| Crystal | Symmetry | Case | Method | Remark | Result |
|---|---|---|---|---|---|
| non-crystalline 37B2O3-63SiO2 (mol%) | - | - | r2SCAN | a learned potential made the glass | static k value 3.421 |
| Sn4SiGe5 | R3m | - | rev-vdW-DF2 | - | formation energy 0.06 eV/atom |
| monoclinic Si2GeC3 | Cm, #8 | (100) plane strained biaxially by +1.6%, remaining dimensions unchanged | PET-MAD-S 1.6 (machine-learned potential) | - | strain energy E_s 9.391 meV atom⁻¹; mean in-plane stress σ_∥ (positive = tensile) 8.296 GPa |
| tetragonal BeAl2SiN4 | I-42m, #121 | P(Si) | HSE06 | - | (+1/0) defect level above the top of the valence band 4.62 eV; (+1/0) defect level below the bottom of the conduction band 0.07 eV |